Computed values

## Sn3ZnRh4Ca2 in P-4m2
DFT-r2SCAN results
remark: metallic, and in good metals electrons carry most of the heat
K/G: 4.32
P-wave velocity V_P: 4.33 km/s
transverse sound velocity: 1.82 km/s
average sound velocity: 2.06 km/s
Θ_D: 224 K
theoretical minimum κ_L: 0.59 W/m-K

## perovskite PdRbF3
DFT-r2SCAN results
modulus of elasticity in shear: 30.3 GPa
modulus of elasticity: 80.2 GPa
Poisson's ratio: 0.32
theoretical density: 5.20 g/cm3
bulk modulus of elasticity: 75.1 GPa
universal anisotropy factor A_U: 1.7
observed: density 5.16 g/cm³ (cubic perovskite, single crystal, pycnometry)

## Ag3CuIn2 in Pm, +2.25% shear strain between [001] and [010]
DFT-PBEsol results
remark: without LO-TO splitting
maximum zone-center phonon frequency (no LO-TO splitting): 181 cm⁻¹

## IrSiTe in P21/c, holes
HSE06 + SOC results
Seebeck coefficient S at T = 600 K and doping concentration 1e+18 cm⁻³: 660 uV/K
Seebeck coefficient S at T = 600 K and doping concentration 1e+19 cm⁻³: 463 uV/K
Seebeck coefficient S at T = 600 K and doping concentration 1e+20 cm⁻³: 273 uV/K
Seebeck coefficient S at T = 600 K and doping concentration 1e+21 cm⁻³: 116 uV/K

## zinc oxide in P6_3mc
DFT-r2SCAN results
maximum thickness-shear electromechanical coupling coefficient k²: 10.3 %
highest e_31,f under substrate clamping: 1.04 C/m2
maximum thin-film energy harvesting figure of merit: 12.3 GPa

## ErLiS2 in R-3m
DFT-HSE06 results
remark: 4f levels left out
calculated direct band gap: 4.08 eV

## BiLuO2 in R-3m, conduction electrons
HSE06 + SOC results
Seebeck coefficient S at room temperature and doping concentration 1e+18 cm⁻³: 0 uV/K
Seebeck coefficient S at room temperature and doping concentration 1e+19 cm⁻³: 0 uV/K
Seebeck coefficient S at room temperature and doping concentration 1e+20 cm⁻³: -3 uV/K
Seebeck coefficient S at room temperature and doping concentration 1e+21 cm⁻³: -2 uV/K

## germanium dioxide in C2/m
DFT-HSE06 results
calculated band gap: 4.27 eV
observed: GeO2 (rutile, P42/mnm): optical gap 5.35 eV (direct-allowed transition)